Calculated properties

DFT-r2SCAN run on cubic Ti₄C₃N (space group Pm-3m) finished: Raman scattering efficiency of the most intense mode = 0 ×10⁻⁹ per cm per sr, Raman efficiency summed over all modes = 0 ×10⁻⁹ per cm per sr
DFT-r2SCAN run on antiperovskite ZnMn₃N finished: Raman scattering efficiency of the most intense mode = 0 ×10⁻⁹ per cm per sr, Raman efficiency summed over all modes = 0 ×10⁻⁹ per cm per sr